Task: estimate the r2SCAN+rVV10 result for Be₂Ga₅AlI₁₂ (space group P2₁, monoclinic).
Answer: unit cell volume (40 atoms) 1438 Å³

Q: What does PET-OMat-S (machine-learned potential) give for TaCo₃Al₂ (space group P4/mmm, tetragonal)?
A: The unit cell volume (Z = 1) is 74.66 Å³.

Task: estimate the r2SCAN+D3(BJ) result for BiSbSe₂Te (space group Cm, monoclinic).
Answer: unit cell volume (Z = 4) 598.3 Å³

Q: What does r2SCAN give for La₃Au₂Ga₃ (space group Cmcm, orthorhombic)?
A: The unit cell volume (Z = 4) is 794.2 Å³.

Q: What does optB88-vdW give for CsRbLa₂O₄ (space group P6̄m2, hexagonal)?
A: The unit cell volume (8 atoms) is 163.7 Å³.

Task: estimate the r2SCAN+D3(BJ) result for VP₂S₆ (space group R3, rhombohedral).
Answer: unit cell volume (hexagonal axes, Z = 3) 565.2 Å³ and volume per atom 20.93 Å³

Task: estimate the PET-OMat-S (machine-learned potential) result for ZrSn3S8 (space group R-3m).
Answer: unit cell volume (hexagonal axes) 876.5 Å³, number of atoms in the cell 36 and volume per atom 24.35 Å³

Task: estimate the PBEsol result for Pd₂AuCuSn₄ (space group P3̄1m, trigonal).
Answer: unit cell volume (Z = 3) 480.2 Å³ and volume per atom 20.01 Å³

Task: estimate the r2SCAN+rVV10 result for CsLuMnSe3 (space group Cmcm).
Answer: unit cell volume 701.5 Å³ and number of atoms in the cell 24

Task: estimate the r2SCAN result for In2PAs (space group P-4m2).
Answer: unit cell volume 216.7 Å³, number of atoms in the cell 8 and volume per atom 27.09 Å³

Q: What does LDA give for 8H-silicon carbide?
A: The unit cell volume is 161.2 Å³ and the number of formula units Z is 8.

Q: What does PET-OMAD-S (machine-learned potential) give for Sc₂In₃N₅ (space group R3m, rhombohedral)?
A: The unit cell volume (hexagonal axes) is 448.7 Å³ and the number of formula units Z is 3.

Task: estimate the LDA result for cobalt(II) selenide (space group P6₃/mmc, hexagonal).
Answer: unit cell volume (Z = 2) 54.49 Å³

Q: What does LDA give for Pb₂TeS (space group R3̄m, rhombohedral)?
A: The unit cell volume (hexagonal axes) is 340.7 Å³ and the number of formula units Z is 3.

Q: What does r2SCAN give for magnesium hexafluorozirconate (space group Imm2, orthorhombic)?
A: The unit cell volume is 833.3 Å³, the number of formula units Z is 6 and the volume per atom is 17.36 Å³.

Task: estimate the r2SCAN result for Ruddlesden-Popper barium orthostannate.
Answer: unit cell volume 230.3 Å³ and number of formula units Z 2

Q: What does PBEsol give for ScGa3C3 (space group P-6m2)?
A: The unit cell volume (7 atoms) is 96.16 Å³ and the volume per atom is 13.74 Å³.

Q: What does PET-OMat-S (machine-learned potential) give for CuTiN₂ (space group P6₃/mmc, hexagonal)?
A: The unit cell volume (8 atoms) is 78.43 Å³.

Task: estimate the PBE result for YbO (space group Fm-3m) (remark: doubtful).
Answer: unit cell volume 106.1 Å³ and number of formula units Z 4

Task: estimate the SevenNet-l3i5 (machine-learned potential) result for In₅AlP₄Sb₂ (space group P3m1, trigonal).
Answer: unit cell volume 342.5 Å³ and number of formula units Z 1

Task: estimate the PET-MAD-S 1.6 (machine-learned potential) result for CuPt-ordered Ga2AsSb (space group R3m).
Answer: unit cell volume (hexagonal axes) 310.1 Å³, number of formula units Z 3 and volume per atom 25.85 Å³

Task: estimate the r2SCAN result for CuAlSi₂As₄ (space group Pc, monoclinic).
Answer: unit cell volume (Z = 4) 673.9 Å³

Q: What does TM give for SrCu₄P₂ (space group R3̄m, rhombohedral)?
A: The unit cell volume (hexagonal axes, Z = 3) is 319.9 Å³.

Task: estimate the BEEF-vdW result for BaZnGa₂Mg (space group I4̄m2, tetragonal).
Answer: unit cell volume (Z = 2) 247.7 Å³

Q: What does r2SCAN+rVV10 give for gold (space group Fm3̄m, cubic)?
A: The unit cell volume (4 atoms) is 68.86 Å³ and the volume per atom is 17.22 Å³.

Task: estimate the SOGGA result for Hf₅Te (space group C2/m, monoclinic).
Answer: unit cell volume (12 atoms) 255.0 Å³

Q: What does r2SCAN+rVV10 give for CsTl₄BrF₄ (space group Cmcm, orthorhombic)?
A: The unit cell volume is 1007 Å³ and the number of atoms in the cell is 40.

Q: What does PBE+U give for PbCoTaO₅ (space group C2/c, monoclinic)?
A: The unit cell volume (32 atoms) is 456.6 Å³.

Q: What does PBE give for Ag₂Cu₃Al₅ (space group C2/m, monoclinic)?
A: The unit cell volume (Z = 2) is 311.0 Å³ and the volume per atom is 15.55 Å³.

Q: What does r2SCAN give for LiBa₄CuC₂O₁₀ (space group I4̄2m, tetragonal)?
A: The unit cell volume is 506.3 Å³ and the number of formula units Z is 2.

Task: estimate the PBEsol result for Al₈P₆SbAs (space group R3m, rhombohedral).
Answer: unit cell volume (hexagonal axes, 48 atoms) 1044 Å³

Q: What does r2SCAN give for Ta₃Ru (space group P4/mmm, tetragonal)?
A: The unit cell volume (4 atoms) is 67.15 Å³.